With PBEsol, we obtain for Zn5Cu4 (space group I4/mmm, no. 139) (at 4 GPa) a lowest zone-center optical phonon frequency (negative if imaginary) of 108.5 cm⁻¹.

Calculations on Cu2InMnSe4 (space group I-42m, no. 121) with PET-OMat-S (machine-learned potential) yield a lowest zone-center optical phonon frequency (negative if imaginary) of 59.84 cm⁻¹.

With HSE06, we obtain for Y4Hg3Zn (space group P4/mmm, no. 123) (at 8 GPa) a lowest zone-center optical phonon frequency (negative if imaginary) of 51.30 cm⁻¹.

Calculations on HgCd3S3Se (space group R3m, no. 160) with Stillinger-Weber (force field) yield a lowest zone-center optical phonon frequency (negative if imaginary) of 47.32 cm⁻¹.

With r2SCAN, we obtain for Cu2ZnI4 (space group I-42m, no. 121) (-1% uniaxial strain along [100]) a lowest zone-center optical phonon frequency (negative if imaginary) of 50.36 cm⁻¹, a direction-averaged optical dielectric constant of 5.024 and a long-wavelength index of refraction (isotropic average) of 2.241.

Calculations on MgCd2Zn2Se5 (space group I-4m2, no. 119) (on the lattice of MgHg2Zn2Se5) with r2SCAN yield a lowest zone-center optical phonon frequency (negative if imaginary) of 36.59 cm⁻¹.

With LDA, we obtain for TlSe-type InGaTe2 (space group I4/mcm) (remark: doubtful) a lowest zone-center optical phonon frequency (negative if imaginary) of -45.35 cm⁻¹.

With r2SCAN, we obtain for Fr2MnI2Cl4 (space group I4/mmm) (+1% biaxial strain in the (001) plane) a lowest zone-center optical phonon frequency (negative if imaginary) of 31.81 cm⁻¹.

With r2SCAN, we obtain for Al3NAs2 (space group P3m1, no. 156) a lowest zone-center optical phonon frequency (negative if imaginary) of 49.44 cm⁻¹.

With r2SCAN, we obtain for Ba2HFI2 (space group P-4m2, no. 115) (-0.8% uniaxial strain along [110]) a lowest zone-center optical phonon frequency (negative if imaginary) of 64.12 cm⁻¹, a direction-averaged optical dielectric constant of 3.823 and a long-wavelength index of refraction (isotropic average) of 1.955.

With r2SCAN, we obtain for Sn2OFBr (space group Cmme) (+3.6% shear strain between [010] and [001]) a lowest zone-center optical phonon frequency (negative if imaginary) of 48.91 cm⁻¹, a direction-averaged optical dielectric constant of 5.502 and a long-wavelength index of refraction (isotropic average) of 2.346.

Experiment gives unstrained YOF (tetragonal, P4/nmm) a refractive index of 1.728 (at 589 nm, middle principal value). Calculations on tetragonal YOF (space group P4/nmm, no. 129) (+3% shear strain between [110] and [001]) with r2SCAN yield a lowest zone-center optical phonon frequency (negative if imaginary) of 132.5 cm⁻¹, a direction-averaged optical dielectric constant of 3.206 and a long-wavelength index of refraction (isotropic average) of 1.791.

With HSE06, we obtain for TaPd (space group P4/nmm, no. 129) (-1.5% biaxial strain in the (001) plane) a lowest zone-center optical phonon frequency (negative if imaginary) of 139.0 cm⁻¹.

With PBEsol, we obtain for Cu3Ti (space group Fm-3m) a lowest zone-center optical phonon frequency (negative if imaginary) of 157.9 cm⁻¹.

Calculations on Tl2BiOF5 (space group I4mm) with PBE0 yield a lowest zone-center optical phonon frequency (negative if imaginary) of -44.25 cm⁻¹.

With PBEsol, we obtain for Ag2CO3 (space group P21/m) (at 7.5 GPa) a lowest zone-center optical phonon frequency (negative if imaginary) of 20.24 cm⁻¹.

Calculations on Cs4TlF5 (space group I4, no. 79) with PET-MAD-S 1.6 (machine-learned potential) yield a lowest zone-center optical phonon frequency (negative if imaginary) of 20.55 cm⁻¹.

With LDA, we obtain for CdSn2As2 (space group R-3m, no. 166) (+1.5% shear strain between [11-20] and [1-100]) a lowest zone-center optical phonon frequency (negative if imaginary) of 62.05 cm⁻¹.

Calculations on HfTeH2 (space group R3m, no. 160) with PET-OMAD-S (machine-learned potential) yield a lowest zone-center optical phonon frequency (negative if imaginary) of 148.1 cm⁻¹.

Calculations on ErScO2 (space group R-3m, no. 166) with PET-OMat-S (machine-learned potential) yield a lowest zone-center optical phonon frequency (negative if imaginary) of 144.8 cm⁻¹.

With r2SCAN, we obtain for Sc2AlHg (space group Fm-3m) a lowest zone-center optical phonon frequency (negative if imaginary) of 110.2 cm⁻¹.

With rev-vdW-DF2, we obtain for SnBiO2Cl (space group I4mm, no. 107) a lowest zone-center optical phonon frequency (negative if imaginary) of 87.32 cm⁻¹, a κ_l,avg (300 K) of 4.978 W/(m·K), a κ_lat ⊥ c at 300 K of 6.912 W/(m·K), a c-axis lattice thermal conductivity at 300 K of 1.109 W/(m·K) and an isotopically pure lattice thermal conductivity κ_pure at 300 K, averaged over x, y and z of 5.010 W/(m·K).

With HSE06, we obtain for BaAuIn3 (space group I4mm, no. 107) a lowest zone-center optical phonon frequency (negative if imaginary) of 47.37 cm⁻¹.

Calculations on HfNb4 (space group R-3m, no. 166) (on the lattice of TiNb4) with HSE06 yield a lowest zone-center optical phonon frequency (negative if imaginary) of 105.3 cm⁻¹.

With PET-OMat-S (machine-learned potential), we obtain for Hf6NiSb2 (space group P-62m, no. 189) a lowest zone-center optical phonon frequency (negative if imaginary) of 75.55 cm⁻¹.

With PBEsol, we obtain for Hg5Se4Te (space group R3m, no. 160) a lowest zone-center optical phonon frequency (negative if imaginary) of 15.85 cm⁻¹.

With PET-OMAD-S (machine-learned potential), we obtain for AgCu5 (space group P4/mmm, no. 123) (+0.75% uniaxial strain along [110]) a lowest zone-center optical phonon frequency (negative if imaginary) of 79.90 cm⁻¹.

With PET-OMat-S (machine-learned potential), we obtain for Al3B2As5 (space group R3m) (+1.2% biaxial strain in the (10-10) plane) a lowest zone-center optical phonon frequency (negative if imaginary) of 54.12 cm⁻¹.

Calculations on ScAg5 (space group P4/mmm, no. 123) with PET-OMat-S (machine-learned potential) yield a lowest zone-center optical phonon frequency (negative if imaginary) of 74.06 cm⁻¹.

With rVV10, we obtain for ZrSn3S7Se (space group P3m1) a lowest zone-center optical phonon frequency (negative if imaginary) of 19.00 cm⁻¹.

Calculations on AuGaSSe (space group I2_12_12_1, no. 24) with WC yield a lowest zone-center optical phonon frequency (negative if imaginary) of -31.87 cm⁻¹.

Calculations on Cu2GaAl3 (space group P-4m2, no. 115) with PBEsol yield a lowest zone-center optical phonon frequency (negative if imaginary) of 133.2 cm⁻¹, a phonon contribution to the basal-plane electrical resistivity at 300 K of 4.531 μΩ-cm, a phonon-induced electrical resistivity in the c direction at 300 K of 4.845 μΩ-cm, an electron-phonon coupling strength λ of 0.285 and an electron mean free path at 300 K of 21.30 nm.